Simulation summary

[PBEsol] Au3V (Pm-3m): average DOS within approximately ±0.2 eV of the Fermi level = 0.884 states/eV per atom, average band velocity magnitude at E_F = 2.878 10⁵ m/s, electron spin polarization in an energy window around E_F = 40.06 %, highest spin moment of any atom = 2.641 μ_B